DFT results

| Formula | Method | Remark | φBn [eV] | φBp [eV] |
|---|---|---|---|---|
| CuSe2 on a 6H-SiC(000-1) substrate | r2SCAN with HSE06 band edges | this method failed its lab check | 1.58 | 1.33 |